Calculations on ordered CaSe0.5Te0.5 (R-3m, #166) with HSE06+BSE yield a binding energy of the lowest direct exciton of 0.290 eV and a refractive index at 589 nm with excitons of 2.724.

Calculations on Zn3MnSe4 (P-43m, #215) with r²SCAN yield an isochoric specific heat at 298 K of 0.334 J/(g K).

Calculations on gamma-magnesium silver antimonide with r2SCAN + spin-orbit coupling (remark: The undoped crystal's own electrons and holes change the coefficient by 10 μV/K or more up to 10²¹ per cm³ at 300 K, up to 10²¹ at 600 K and up to 10²¹ at 900 K, and the second set's often at heavier doping and lower temperature too. Those values hang on the overlap, and on giving electrons and holes the same relaxation time. r2SCAN can close a real gap. HSE06 gives these bands no gap) yield a undoped carriers of each sign (300 K) of 5.8e+20 per cm³, a undoped carriers of each sign (600 K) of 6e+20 per cm³ and a undoped carriers of each sign (900 K) of 6.3e+20 per cm³.

Calculations on ordered Rb0.375K0.625Br (R-3m, #166) with r2SCAN+rVV10 yield an electron density of states mass of 0.38 m_e, an effective density of conduction states at 300 K of 5.9e+18 per cm³, a distance to the next conduction band of 1.07 eV, a hole mass of 3.1 m_e, a hole density of states mass of 5.6 m_e and an effective density of valence states at 300 K of 3.3e+20 per cm³.

Calculations on 10H-carborundum (P3m1, #156) with r²SCAN yield a static permittivity of 9.9. As measured, SiC (wurtzite, P63mc) has a static permittivity of 9.66 (six-layer hexagonal cell).

Calculations on CdV2O(PO4)2 (Pnma, #62) with HSE yield a calculated least direct gap of 2.61 eV.

With r²SCAN, we obtain for orthorhombic-I hafnium(IV) oxide(121) (O termination above 4 O, from the bulk band edges) a surface electron affinity of 2.72 eV. In experiments on HfO2 (phase not stated), the surface electron affinity is 2.7 eV.

Calculations on Ta3TeI7 (P6_3mc, #186) with r2SCAN+rVV10 yield an electron mass (in the ab plane) of 2.1 m_e and an electron mass (along c) of 0.68 m_e.